Simulation summary

* tetragonal GeO$_{2}$(100) covered by β-MoTe$_{2}$(001): r²SCAN+rVV10 with HSE06 band edges (remark: this method failed a lab check: a barrier's change between two metals on one substrate) electron barrier -0.01 eV, hole barrier 3.76 eV